Calculated properties

compound  symmetry  method  result
hexagonal TaCoRh  P6$_3$/mmc  r²SCAN  cell volume V (Z = 2) 82.56 Å³
tetragonal LiBGeO$_4$  I$\bar{4}$  optPBE-vdW  volume of the unit cell (Z = 2) 143.9 Å³